Computed values

Lu2Sn2O7 (Fd-3m), interstitial Lu, in the growth that favours it most; r²SCAN with HSE06 band edges (remark: further charges may be stable); defect formation energy at mid-gap: 3.70 eV
calcium metagermanate (P1̄), La-for-Ca substitution, 2i site at (0.24, 0.27, 0.49), under the growth conditions most favorable for the defect; r²SCAN with HSE06 band edges (remark: further charges may be stable); defect formation energy at mid-gap: -0.84 eV
Ag₂SnSe₂S (Cmc2₁), S antisite on the Se site, in the growth environment that most promotes this defect; r²SCAN+rVV10 with HSE06 band edges; defect formation energy at mid-gap: 0.07 eV
strontium zirconium oxide (Sr₂Zr₇O₁₆) (R3̄), O monovacancy, 6c site at fractional coordinates (0, 0, 0.43), growth optimized for forming this defect; r²SCAN with HSE06 band edges (remark: further charges may be stable); defect formation energy at mid-gap: -1.91 eV
wurtzite beryllium oxide (P6₃mc), Be self-interstitial, in the growth environment that most promotes this defect; r²SCAN with HSE06 band edges (remark: further charges may be stable); defect formation energy at mid-gap: 4.67 eV
barium magnesium tantalate (P3̄m1), Ba monovacancy, defect at 2d (1/3, 2/3, 0.34), optimal synthesis conditions for its formation; r²SCAN with HSE06 band edges (remark: further charges may be stable); defect formation energy at mid-gap: 0.39 eV
Dy2O3 (Ia-3), Pm on Dy's site, site 24d at 0.28 0 0.25, in the growth that favours it most; r²SCAN with HSE06 band edges; defect formation energy at mid-gap: 0.01 eV
sodium silicide (C2/c), H interstitial defect, in the growth environment that most promotes this defect; r²SCAN with HSE06 band edges (remark: further charges may be stable); defect formation energy at mid-gap: 1.13 eV
titanite (calcium titanium silicate) (C2/c), F-for-O substitution, 4e site at (0, 0.07, 0.25), most favorable growth conditions for the defect; r²SCAN with HSE06 band edges (remark: further charges may be stable; Its formation energy is below zero at every Fermi level, so either the crystal takes up this defect in bulk, or a competing phase that would limit it isn't listed); defect formation energy at mid-gap: -1.76 eV
barium germanide (Ba₂Ge) (Pnma), Ge monovacancy, in the growth environment that most promotes this defect; r²SCAN with HSE06 band edges (remark: further charges may be stable); defect formation energy at mid-gap: 0.11 eV
silver magnesium indium selenide (AgMg₂InSe₄) (I4̄2m), Al-for-Mg substitution, in the growth environment that most promotes this defect; r²SCAN+rVV10 with HSE06 band edges; defect formation energy at mid-gap: 0.07 eV
AgAl₃As₂Se₂ (P4̄m2), H interstitial defect, in the growth environment that most promotes this defect; r²SCAN with HSE06 band edges; defect formation energy at mid-gap: 1.82 eV
Sr₂MgTeO₆ (C2/m), N-for-O substitution, 8j site at (0.02, 0.26, 0.28), most favorable growth conditions for the defect; r²SCAN with HSE06 band edges; defect formation energy at mid-gap: 3.76 eV
strontium aluminum selenide (SrAl₂Se₄) (Cccm), N-for-Se substitution, crystallographic site 8l, frac. coords. 0.24 0.92 0, growth regime where the defect forms most easily; r²SCAN+rVV10 with HSE06 band edges; defect formation energy at mid-gap: 2.22 eV
B1 calcium selenide, Ca monovacancy, in the growth environment that most promotes this defect; r²SCAN+rVV10 with HSE06 band edges; defect formation energy at mid-gap: 0.90 eV
ilmenite-type zinc metastannate (R3̄), Zn monovacancy, in the growth environment that most promotes this defect; r²SCAN with HSE06 band edges; defect formation energy at mid-gap: 4.06 eV